Calculated properties

According to DFT (r2SCAN), the Na₁₄Li(221) surface (P4₂/mnm) has a surface energy of 0.25 J/m².
According to DFT (r2SCAN), the Nd₃MoCr₂B₁₂(133) surface (C2/m) has a surface energy of 2.23 J/m².
According to RPBE, the (110) surface of Pd16S7 (I-43m) has a surface energy of 0.67 J/m².
According to DFT-PBEsol, the (110) surface of Ba6Bi3O (Cmc21) has a surface energy of 0.38 J/m².
At the r2SCAN+U level, the spinel magnesium chromite(311) surface shows a surface energy of 2.08 J/m².
At the DFT-PBEsol level, the (11-20) surface of YZnAsO (R-3m) (9.8 Å film) shows a surface energy of 0.86 J/m².
At the DFT (r2SCAN) level, the (221) surface of CsSr3Zn3Si20 (P42/mmc) (remark: perhaps lowered by a distortion) shows a surface energy of 0.94 J/m².
According to DFT-PBEsol, the Pt₂PdSn₆(101̄0) surface (P3̄m1) (7.9-Å-thick slab) has a surface energy of 0.87 J/m².
According to DFT (r2SCAN), the Sc₄BBi₂(101) surface (I4/mmm) (half a plane of Sc termination above Bi) has a surface energy of 1.20 J/m².
At the DFT (r2SCAN) level, the rhombohedral lead metaniobate(0001) surface (R3m) (remark: may be polar) shows a surface energy of 0.88 J/m².
According to r2SCAN+rVV10, the (310) surface of LiSn (Fd-3m) (remark: perhaps lowered by a distortion) has a surface energy of 0.25 J/m².
According to DFT-PBEsol, the (010) surface of Cd2P3I (C2/c) (13.9 Å film) has a surface energy of 0.83 J/m².